First-principles data

We ran r2SCAN+U on lanthanum vanadium oxide (La3VO6) (Cmc21) and found that its field gradient Vzz (V) is -1.34 ×10²¹ V/m², its field gradient's asymmetry (V) is 0.43, its quadrupole coupling size (V) is 1.68 MHz and its highest NQR line (V) is 0.353 MHz.

We ran r2SCAN+rVV10 on cesium thallium niobium bromide (CsTlNbBr6) (C2/c) and found that its field gradient Vzz (Cs) is 8.89 ×10²¹ V/m², its field gradient's asymmetry (Cs) is 0.26, its quadrupole coupling size (Cs) is 0.737 MHz, its highest NQR line (Cs) is 0.157 MHz, its field gradient Vzz (Tl) is 9.54 ×10²¹ V/m² and its field gradient's asymmetry (Tl) is 0.19.

We ran r²SCAN on CsSc(SeO3)2 (Pnma) and found that its field gradient Vzz (Cs) is -6.08 ×10²¹ V/m², its field gradient's asymmetry (Cs) is 0.63, its quadrupole coupling size (Cs) is 0.504 MHz, its highest NQR line (Cs) is 0.104 MHz, its field gradient Vzz (Sc) is 1.03 ×10²¹ V/m² and its field gradient's asymmetry (Sc) is 0.62.

We ran r2SCAN+rVV10 on Tl2TcCl4F2 (C2/m) and found that its field gradient Vzz (Tl) is 4.12 ×10²¹ V/m², its field gradient's asymmetry (Tl) is 0.94, its field gradient Vzz (Tc) is -8.07 ×10²¹ V/m², its field gradient's asymmetry (Tc) is 0.02, its quadrupole coupling size (Tc) is 25.2 MHz and its highest NQR line (Tc) is 4.19 MHz.

When TiTaCAs (P-3m1) is calculated with r²SCAN, the field gradient Vzz (Ti) is 0.56 ×10²¹ V/m², the field gradient's asymmetry (Ti) is 0.00, the quadrupole coupling size (Ti) is 3.34 MHz, the highest NQR line (Ti) is 0.715 MHz, the field gradient Vzz (Ta) is -2.37 ×10²¹ V/m² and the field gradient's asymmetry (Ta) is 0.00.

We ran r²SCAN on MgRh2Sb (I4/mmm) and found that its field gradient Vzz (Sb) is -4.01 ×10²¹ V/m², its field gradient's asymmetry (Sb) is 0.00, its quadrupole coupling size (Sb) is 52.6 MHz and its highest NQR line (Sb) is 15.8 MHz.

When SrMn3(BO3)4 (C2) is calculated with r2SCAN+U, the field gradient Vzz (Sr) is -4.34 ×10²¹ V/m², the field gradient's asymmetry (Sr) is 0.25, the quadrupole coupling size (Sr) is 32.0 MHz and the highest NQR line (Sr) is 5.31 MHz.

When CaFe2O2(AsO4)2 (C2/m) is calculated with r2SCAN+U, the field gradient Vzz (Ca) is -3.15 ×10²¹ V/m², the field gradient's asymmetry (Ca) is 0.30, the quadrupole coupling size (Ca) is 3.11 MHz, the highest NQR line (Ca) is 0.660 MHz, the field gradient Vzz (Fe) is -7.01 ×10²¹ V/m² and the field gradient's asymmetry (Fe) is 0.76.

When Ti3TaRu2 (P4/mmm) is calculated with r²SCAN, the field gradient Vzz (Ta) is 10.6 ×10²¹ V/m², the field gradient's asymmetry (Ta) is 0.00, the quadrupole coupling size (Ta) is 810 MHz, the highest NQR line (Ta) is 173 MHz, the field gradient Vzz (Ru) is -0.63 ×10²¹ V/m² and the field gradient's asymmetry (Ru) is 0.00.

When SrIn2Sn3 intermetallic (C2/c) is calculated with r²SCAN, the field gradient Vzz (Sr) is -1.47 ×10²¹ V/m², the field gradient's asymmetry (Sr) is 0.04, the quadrupole coupling size (Sr) is 10.8 MHz, the highest NQR line (Sr) is 1.81 MHz, the field gradient Vzz (In) is 9.19 ×10²¹ V/m² and the field gradient's asymmetry (In) is 0.33.

When Ni3Rh intermetallic (C2/m) is calculated with r²SCAN, the field gradient Vzz (Rh) is -0.41 ×10²¹ V/m² and the field gradient's asymmetry (Rh) is 0.91.

When barium rhodium titanium oxide (Ba2RhTiO6) (Fm-3m) is calculated with r²SCAN, the field gradient Vzz (Ba) is 0.00 ×10²¹ V/m², the field gradient Vzz (Rh) is 0.00 ×10²¹ V/m², the field gradient Vzz (Ti) is 0.00 ×10²¹ V/m², the field gradient Vzz (O) is 9.35 ×10²¹ V/m², the field gradient's asymmetry (O) is 0.00 and the quadrupole coupling size (O) is 5.79 MHz.

When SrCaCu2Ge2 (P-3m1) is calculated with r²SCAN, the field gradient Vzz (Sr) is -3.44 ×10²¹ V/m², the field gradient's asymmetry (Sr) is 0.00, the quadrupole coupling size (Sr) is 25.4 MHz, the highest NQR line (Sr) is 4.23 MHz, the field gradient Vzz (Ca) is -0.81 ×10²¹ V/m² and the field gradient's asymmetry (Ca) is 0.00.

When Y5AuZn2 (I4/mcm) is calculated with r²SCAN, the field gradient Vzz (Zn) is -5.38 ×10²¹ V/m², the field gradient's asymmetry (Zn) is 0.54, the quadrupole coupling size (Zn) is 15.9 MHz and the highest NQR line (Zn) is 4.53 MHz.

When Ba3SrIn intermetallic (Pmma) is calculated with r²SCAN, the field gradient Vzz (Sr) is -3.68 ×10²¹ V/m², the field gradient's asymmetry (Sr) is 0.54, the quadrupole coupling size (Sr) is 27.1 MHz, the highest NQR line (Sr) is 4.41 MHz, the field gradient Vzz (In) is 6.95 ×10²¹ V/m² and the field gradient's asymmetry (In) is 0.79.

We ran r2SCAN+rVV10 on CsAg2SbSe4 (I222) and found that its field gradient Vzz (Cs) is 2.43 ×10²¹ V/m², its field gradient's asymmetry (Cs) is 0.20, its quadrupole coupling size (Cs) is 0.202 MHz, its highest NQR line (Cs) is 0.043 MHz, its field gradient Vzz (Ag) is -16.8 ×10²¹ V/m² and its field gradient's asymmetry (Ag) is 0.02.

When LaMg5Rh6 intermetallic (Cmmm) is calculated with r²SCAN, the field gradient Vzz (La) is 3.30 ×10²¹ V/m², the field gradient's asymmetry (La) is 0.69, the quadrupole coupling size (La) is 16.4 MHz and the highest NQR line (La) is 3.34 MHz.

We ran r²SCAN on NaAsP2O8 (C2/m) and found that its field gradient Vzz (Na) is -1.56 ×10²¹ V/m², its field gradient's asymmetry (Na) is 0.24, its quadrupole coupling size (Na) is 3.92 MHz, its highest NQR line (Na) is 1.98 MHz, its field gradient Vzz (As) is 2.83 ×10²¹ V/m² and its field gradient's asymmetry (As) is 0.10.

When LaSc3Al4 (Pmma) is calculated with r²SCAN, the field gradient Vzz (La) is 9.02 ×10²¹ V/m², the field gradient's asymmetry (La) is 0.44, the quadrupole coupling size (La) is 44.9 MHz and the highest NQR line (La) is 9.44 MHz.

We ran r²SCAN on rubidium copper scandium sulfide (Rb2Cu2ScS4) (C2/m) and found that its field gradient Vzz (Rb) is -5.16 ×10²¹ V/m², its field gradient's asymmetry (Rb) is 0.12, its quadrupole coupling size (Rb) is 16.7 MHz, its highest NQR line (Rb) is 8.35 MHz, its field gradient Vzz (Cu) is -4.77 ×10²¹ V/m² and its field gradient's asymmetry (Cu) is 0.96.

When CrPt12Cu3 intermetallic (P4/mmm) is calculated with r²SCAN, the field gradient Vzz (Cr) is 1.42 ×10²¹ V/m², the field gradient's asymmetry (Cr) is 0.00, the quadrupole coupling size (Cr) is 5.15 MHz and the highest NQR line (Cr) is 2.58 MHz.

We ran r2SCAN+rVV10 on C8H8Cl2CuNO2 (P-1) and found that its field gradient Vzz (N) is 2.21 ×10²¹ V/m², its field gradient's asymmetry (N) is 0.76, its quadrupole coupling size (N) is 1.09 MHz, its highest NQR line (N) is 1.03 MHz, its field gradient Vzz (Cu) is -7.00 ×10²¹ V/m² and its field gradient's asymmetry (Cu) is 0.64.

When titanium tungsten phosphide (TiWP) (P-62m) is calculated with r²SCAN, the field gradient Vzz (Ti) is -3.63 ×10²¹ V/m², the field gradient's asymmetry (Ti) is 0.97, the quadrupole coupling size (Ti) is 21.7 MHz, the highest NQR line (Ti) is 4.18 MHz, the field gradient Vzz (W) is 9.12 ×10²¹ V/m² and the field gradient's asymmetry (W) is 0.34.

We ran r2SCAN+rVV10 on ZrP2Se6 (R3) and found that its field gradient Vzz (Zr) is -4.35 ×10²¹ V/m², its field gradient's asymmetry (Zr) is 0.00, its quadrupole coupling size (Zr) is 18.5 MHz and its highest NQR line (Zr) is 5.55 MHz.